hybrid DFT (HSE06) run on Tl3Cu3Ta2S8 in C2, V_{Ta} defect finished: transition level above valence band (-1/-3) = 1.66 eV, transition level below conduction band (-1/-3) = 0.96 eV
DFT (r2SCAN) run on beta-Si3N4, H_{i}–Al_{Si} finished: transition level above valence band (0/-2) = 3.36 eV
DD-RSH-CAM run on Ga3AlP4 in I-42m, P_{Al} defect finished: transition level above valence band (+2/+1) = 1.26 eV, transition level below conduction band (+2/+1) = 1.11 eV, transition level above valence band (+1/0) = 1.46 eV, transition level below conduction band (+1/0) = 0.91 eV, transition level above valence band (0/-1) = 2.20 eV, transition level below conduction band (0/-1) = 0.16 eV
hybrid DFT (HSE06) run on Sc2S3 in Fddd, N_{S} defect, Wyck. 32h, x/a = 0.12, y/b = 0.37, z/c = 0.21 finished: transition level above valence band (+1/-1) = 0.36 eV, transition level below conduction band (+1/-1) = 1.64 eV
r²SCAN with HSE06 band edges run on c-Zr3N4 in I-43d, Nb_{Zr} defect finished: transition level above valence band (+1/0) = 1.56 eV, transition level below conduction band (+1/0) = 0.00 eV
r²SCAN with HSE06 band edges run on SrGeO3 in P-1, interstitial Ge (remark: further charges may be stable) finished: transition level above valence band (+4/+2) = 1.69 eV, transition level below conduction band (+4/+2) = 3.56 eV, transition level above valence band (+2/0) = 3.50 eV, transition level below conduction band (+2/0) = 1.75 eV
hybrid DFT (HSE06) run on ErCuS2 in Pnma, H_{i} defect (remark: 4f levels left out) finished: transition level above valence band (+1/-1) = 1.59 eV, transition level below conduction band (+1/-1) = 1.07 eV
hybrid DFT (HSE06) run on Zn3O(SO4)2 in P2_1/m, O_{i} defect finished: transition level above valence band (+2/+1) = 0.33 eV, transition level below conduction band (+2/+1) = 5.29 eV, transition level above valence band (+1/0) = 0.88 eV, transition level below conduction band (+1/0) = 4.74 eV, transition level above valence band (0/-2) = 3.07 eV, transition level below conduction band (0/-2) = 2.54 eV
hybrid DFT (HSE06) run on YWN3 in P2_1/m, W_{Y} defect finished: transition level above valence band (+3/+2) = 1.30 eV, transition level below conduction band (+3/+2) = 1.09 eV, transition level above valence band (+2/+1) = 1.65 eV, transition level below conduction band (+2/+1) = 0.74 eV, transition level above valence band (+1/0) = 2.16 eV, transition level below conduction band (+1/0) = 0.22 eV
r²SCAN with HSE06 band edges run on 15R-ZnS in R3m, Cl on S's site, site 3a at 0 0 0.58 finished: transition level above valence band (+1/-1) = 3.28 eV, transition level below conduction band (+1/-1) = 0.15 eV
hybrid DFT (HSE06) run on CaGeSiO5 in C2/c, N_{O} defect, on the 8f position with (x, y, z) = (0.19, 0.43, 0.91) finished: transition level above valence band (0/-1) = 2.33 eV, transition level below conduction band (0/-1) = 3.39 eV
hybrid DFT (HSE06) run on CaGa2As2 in R-3m, Te_{As} defect finished: transition level above valence band (+1/0) = 0.39 eV, transition level below conduction band (+1/0) = 0.01 eV
hybrid DFT (HSE06) run on alpha-ZnP2O6 in C2/c, S_{O} defect, on the 8f position with (x, y, z) = (0.12, 0.07, 0.66) finished: transition level above valence band (+2/0) = 1.58 eV, transition level below conduction band (+2/0) = 5.50 eV
r²SCAN with HSE06 band edges run on Sr2(NO3)(OH)3 in P-62m, interstitial Sr (remark: further charges may be stable) finished: transition level above valence band (+2/+1) = 2.20 eV, transition level below conduction band (+2/+1) = 2.54 eV
hybrid DFT (HSE06) run on chalcopyrite ZnSiSb2, Si_{Zn} defect finished: transition level above valence band (+2/+1) = 0.69 eV, transition level below conduction band (+2/+1) = 0.49 eV, transition level above valence band (+1/0) = 0.74 eV, transition level below conduction band (+1/0) = 0.44 eV
r²SCAN+rVV10 with HSE06 band edges run on Hg(NO3)(OH) in P2_1/c, Li_{Hg} defect finished: transition level above valence band (0/-1) = 1.45 eV, transition level below conduction band (0/-1) = 2.34 eV